Simulation summary

Within PBEsol, Cs4TeSeS4 in No. 8 is found to have a hole eff. mass (directional harmonic avg.) of 2.655 m0, a Voigt–Reuss–Hill shear modulus of 8.87 GPa, a Young's modulus E in the Hill approximation of 22.19 GPa, a maximum phonon frequency at Γ (simulation cell) of 355.3 cm⁻¹, an energy of mixing ΔE_mix (reference states: Cs2SeS2 and Cs2TeS2, both in space group Cmc21) of 0.907 meV/atom and a VRH Poisson's ratio of 0.251.
Within r2SCAN, Zn2Pd3O8 in No. 12 is found to have a d_NN(Zn–O) of 1.94 Å and a d_NN(Pd–O) of 1.97 Å.